Simulation summary

At the LDA level, Rb₂K₂BeAsP (space group R3m) shows a direction-averaged hole mass mh (harmonic mean) of 1.493 mₑ, a largest normal-mode wavenumber at the simulation cell's Brillouin-zone center of 843.8 cm⁻¹ and an energy relative to the composition-weighted average of Rb₂K₂BeAs₂ and Rb₂K₂BeP₂ in their R3̄m forms of 0.475 meV atom⁻¹.
At the HISS level, CaYAsS (space group R3m) shows a direction-averaged hole mass mh (harmonic mean) of 0.401 mₑ, a GH of 47.51 GPa, a polycrystalline Young's modulus (Hill) of 115.3 GPa, a C11 of 132.1 GPa, a C12 of 35.15 GPa and a C13 of 38.17 GPa.
At the PBEsol level, ZnAl₄As₄Se (space group R3m) shows a direction-averaged hole mass mh (harmonic mean) of 0.283 mₑ.
At the GLLB-SC level, ordered In₀.₅Al₀.₅N (space group Pca2₁) shows a direction-averaged hole mass mh (harmonic mean) of 0.840 mₑ.
At the HSE06 level, Ba2AlNbO6 (space group Fm-3m) (remark: doubtful) shows a direction-averaged hole mass mh (harmonic mean) of 1.200 mₑ.
According to r²SCAN+D4, C₄H₁₀N₁₂O₈ (space group C2/c) (external pressure of 3 GPa) (remark: doubtful: the k-points may have missed a band edge, or a crossing of bands) has a direction-averaged hole mass mh (harmonic mean) of 2.067 mₑ.
According to r²SCAN+D3(BJ), BaIn₂O₄ (space group R3̄m) (+3.6% shear, axes [11̄00] and [112̄0]) (remark: doubtful) has a direction-averaged hole mass mh (harmonic mean) of 2.665 mₑ.
At the PBEsol level, CaBiO₂Cl (space group Cmcm) (remark: doubtful) shows a direction-averaged hole mass mh (harmonic mean) of 2.115 mₑ.
At the PBEsol level, Ga5Al3Sb8 (space group R3m) (remark: doubtful: the gap is so narrow that the bands may be inverted) shows a direction-averaged hole mass mh (harmonic mean) of 0.066 mₑ.
At the rev-vdW-DF2 level, Se3Te2 (space group Cc) (+2.4% biaxial strain in the (001) plane) shows a direction-averaged hole mass mh (harmonic mean) of 0.807 mₑ, a ΔE vs. the undeformed cell of 1.060 meV atom⁻¹ and a mean in-plane normal stress in the tension-positive convention of 0.243 GPa.
At the rev-vdW-DF2 level, W₃S₂Se₄ (space group P3m1) (+1.5% [112̄0] uniaxial strain, lateral dimensions fixed) shows a direction-averaged hole mass mh (harmonic mean) of 0.902 mₑ, a ΔE vs. the undeformed cell of 2.642 meV atom⁻¹ and a tension-positive uniaxial stress of 2.853 GPa.
According to LDA, Sc₂In₃YN₆ (space group C2/m) (remark: doubtful) has a direction-averaged hole mass mh (harmonic mean) of 0.417 mₑ.
According to PBEsol, SrPtO₃ (space group Imma) (remark: doubtful: the gap is so narrow that the bands may be inverted) has a direction-averaged hole mass mh (harmonic mean) of 1.691 mₑ.
At the r²SCAN+D3(BJ) level, ordered In₀.₇₅Ga₀.₂₅S (space group Cm) (-2% biaxial strain parallel to (100)) shows a direction-averaged hole mass mh (harmonic mean) of 0.409 mₑ, a ΔE vs. the undeformed cell of 7.341 meV atom⁻¹ and a mean in-plane normal stress in the tension-positive convention of -2.349 GPa.
At the PBEsol level, Sr₃AsBr₃ (space group Pm3̄m) shows a direction-averaged hole mass mh (harmonic mean) of 0.334 mₑ, a GH of 20.15 GPa, a polycrystalline Young's modulus (Hill) of 50.11 GPa, a C11 of 80.81 GPa and a C12 of 8.47 GPa.
According to HLE17, GeH₃Cl (space group Cmc2₁) (-1% biaxial strain parallel to (001)) (remark: doubtful) has a direction-averaged hole mass mh (harmonic mean) of 2.222 mₑ.
At the PBEsol level, GaB₂N₂P (space group P3m1) (remark: doubtful: the gap is so narrow that the bands may be inverted) shows a direction-averaged hole mass mh (harmonic mean) of 0.380 mₑ.
According to OFR2, CaAg₂Se₂ (space group P3̄m1) has a direction-averaged hole mass mh (harmonic mean) of 0.291 mₑ.
At the PBEsol level, Zr4Pt4SnGeSi2 (space group Pm) (-1.2% uniaxial strain along [001]) shows a direction-averaged hole mass mh (harmonic mean) of 0.459 mₑ, a ΔE vs. the undeformed cell of 1.633 meV atom⁻¹ and a tension-positive uniaxial stress of -2.245 GPa.
At the GLLB-SC level, Sr₅N₂Se₂ (space group C2/m) shows a direction-averaged hole mass mh (harmonic mean) of 2.036 mₑ.
According to optB86b-vdW, BI₃ (space group P6₃/m) (external pressure of 2 GPa) has a direction-averaged hole mass mh (harmonic mean) of 1.231 mₑ.
At the r²SCAN+rVV10 level, BiSb₃Se₄Te₂ (space group Cm) shows a direction-averaged hole mass mh (harmonic mean) of 0.398 mₑ.
At the PBEsol level, InGaAs₂O₈ (space group P1̄) shows a direction-averaged hole mass mh (harmonic mean) of 1.490 mₑ, a GH of 104.0 GPa, a polycrystalline Young's modulus (Hill) of 264.4 GPa, a ν_VRH of 0.272 and a speed of sound (longitudinal, polycrystalline) of 7.286 km s⁻¹.
According to r2SCAN, B2NP (space group Pmc21) has a direction-averaged hole mass mh (harmonic mean) of 0.304 mₑ.
According to rVV10, C₂H₉N₄Te₄P (space group Cc) (external pressure of 2.5 GPa) has a direction-averaged hole mass mh (harmonic mean) of 0.686 mₑ.
At the MS-B86bl level, ordered Ge₀.₁Si₀.₉ (space group Imm2) shows a direction-averaged hole mass mh (harmonic mean) of 0.238 mₑ.
At the PBEsol level, Zn2CdMg4STe6 (space group Cm) shows a direction-averaged hole mass mh (harmonic mean) of 0.329 mₑ.
At the rVV10 level, Sb4O4SeS (space group Pm) shows a direction-averaged hole mass mh (harmonic mean) of 3.081 mₑ and a largest normal-mode wavenumber at the simulation cell's Brillouin-zone center of 551.7 cm⁻¹.
According to N12, BaNb₂O₆ (space group Pbam) (remark: doubtful) has a direction-averaged hole mass mh (harmonic mean) of 2.003 mₑ.
According to vdW-DF2, Y3BiO6 (space group R-3) (remark: doubtful) has a direction-averaged hole mass mh (harmonic mean) of 1.844 mₑ.
At the WC level, Ba₂ZnO₃ (space group P3̄m1) shows a direction-averaged hole mass mh (harmonic mean) of 0.948 mₑ.
According to r2SCAN, GaAl₅N₅Sb (space group R3) has a direction-averaged hole mass mh (harmonic mean) of 0.851 mₑ, a GH of 80.23 GPa, a polycrystalline Young's modulus (Hill) of 203.7 GPa, a C11 of 269.7 GPa and a C12 of 104.9 GPa.